Calculated properties

DFT (PBEsol) predicts that cubic perovskite RbZnF₃ (Pm-3m, cubic) has a unit cell volume of 69.46 Å³ and a number of atoms in the cell of 5.
DFT (PBE) predicts that rhombohedral H₃B₇O₉ (R3, rhombohedral) has a unit-cell volume (hexagonal axes) of 1563 Å³ and a number of atoms in the cell of 57.